Computed values

Q: What does r2SCAN+rVV10 give for pyrophyllite dehydroxylate (Al2Si4O11)?
A: The minimum optical phonon frequency at q = 0 is 79 1/cm, the highest zone-centre phonon wavenumber with the longitudinal-optical (LO) correction is 1253 1/cm and the cross-plane static permittivity ε_s is 4.58.

Q: What does r2SCAN+D4 give for cadmium telluromolybdate (P-421m)?
A: The minimum optical phonon frequency at q = 0 is 44 1/cm, the highest zone-centre phonon wavenumber with the longitudinal-optical (LO) correction is 979 1/cm and the cross-plane static permittivity ε_s is 7.48.

Q: What does r2SCAN+U give for Al2VO5 (Cmcm)?
A: The minimum optical phonon frequency at q = 0 is -149 1/cm.

Q: What does r2SCAN+rVV10 give for Mg2ZnS3 (Cc)?
A: The minimum optical phonon frequency at q = 0 is 76 1/cm and the highest zone-centre phonon wavenumber with the longitudinal-optical (LO) correction is 422 1/cm.

Task: estimate the r²SCAN result for Nb6Mn6ZnGaSi4 (P-62m).
Answer: minimum optical phonon frequency at q = 0 108 1/cm and highest zone-centre vibrational wavenumber excluding the longitudinal-optical (LO) shift 390 1/cm